Crystal, Space group, Theory, Remark, Net moment [μB/formula unit]
hexagonal NaNbO₂, No. 187, HSE06, -, 0.00
tetragonal FeRhIrGe, No. 119, r2SCAN, -, 4.09
orthorhombic Li₂ZnO₂, No. 60, r2SCAN, -, 0.00
triclinic LiSrCuCl₅F, No. 1, TM, another spin order may be lower, 2.00
monoclinic RbCrTe₂, No. 15, r²SCANh, -, 0.00
Na4FeBi4As, I4/mmm, PBE, -, 1.31
Mg3MnAu4, P4/mmm, r2SCAN, -, 4.35
LaCoNiAs2, F222, TM, another spin order may be lower, 1.14